Calculated properties

## Cu₂F₉Fe (space group P3̄m1, #164)
HSE results
largest magnitude of the magnetisation integrated over one Fe-centred atomic sphere: 4.02 Bohr magnetons
largest magnitude of the magnetisation integrated over one Cu-centred atomic sphere: 1.28 Bohr magnetons

## C₄H₁₂CuN₁₀O₂ (space group P2₁/c, #14)
HSE results
largest magnitude of the magnetisation integrated over one Cu-centred atomic sphere: 0.73 Bohr magnetons

## CuO₈RbRu₂ (space group R3̄, #148)
HSE results
largest magnitude of the magnetisation integrated over one Cu-centred atomic sphere: 0.80 Bohr magnetons
largest magnitude of the magnetisation integrated over one Ru-centred atomic sphere: 0.66 Bohr magnetons
largest magnitude of the magnetisation integrated over one O-centred atomic sphere: 0.14 Bohr magnetons

## Ba₂K₃O₆W (space group P1̄, #2)
HSE results
largest magnitude of the magnetisation integrated over one W-centred atomic sphere: 0.42 Bohr magnetons

## F₃N₂Pd₂ (space group C2/m, #12)
HSE results
largest magnitude of the magnetisation integrated over one Pd-centred atomic sphere: 0.37 Bohr magnetons

## Mo₂O₄Zn (space group P1̄, #2)
HSE results
largest magnitude of the magnetisation integrated over one Mo-centred atomic sphere: 1.65 Bohr magnetons

## GaSe₂Ta₄Te₆ (space group Imm2, #44)
HSE results
largest magnitude of the magnetisation integrated over one Ta-centred atomic sphere: 0.18 Bohr magnetons

## F₄KTi (space group Pnma, #62)
HSE results
largest magnitude of the magnetisation integrated over one Ti-centred atomic sphere: 0.70 Bohr magnetons

## AgNiF4 (space group Cmmm)
HSE results
largest magnitude of the magnetisation integrated over one Ni-centred atomic sphere: 1.71 Bohr magnetons
largest magnitude of the magnetisation integrated over one Ag-centred atomic sphere: 0.62 Bohr magnetons

## Bi₂CoMnO₆ (space group C2/c, #15)
HSE results
largest magnitude of the magnetisation integrated over one Mn-centred atomic sphere: 2.74 Bohr magnetons
largest magnitude of the magnetisation integrated over one Co-centred atomic sphere: 2.59 Bohr magnetons

## PaGeSe (space group I4/mmm)
HSE results
largest magnitude of the magnetisation integrated over one Pa-centred atomic sphere: 0.89 Bohr magnetons

## CoF₈Li₆ (space group Fm3̄m, #225)
HSE results
largest magnitude of the magnetisation integrated over one Co-centred atomic sphere: 2.61 Bohr magnetons

## Ba₆O₁₅Rh₅ (space group R32, #155)
HSE results
largest magnitude of the magnetisation integrated over one Rh-centred atomic sphere: 0.55 Bohr magnetons

## Sr2CuO2F2 (space group I4/mmm)
HSE results
largest magnitude of the magnetisation integrated over one Cu-centred atomic sphere: 0.67 Bohr magnetons

## TlCrWO6 (space group P312)
HSE results
largest magnitude of the magnetisation integrated over one Cr-centred atomic sphere: 2.43 Bohr magnetons

## FeMgO₁₄P₄V (space group P1, #1)
HSE results
largest magnitude of the magnetisation integrated over one Fe-centred atomic sphere: 3.99 Bohr magnetons
largest magnitude of the magnetisation integrated over one V-centred atomic sphere: 1.55 Bohr magnetons
largest magnitude of the magnetisation integrated over one O-centred atomic sphere: 0.11 Bohr magnetons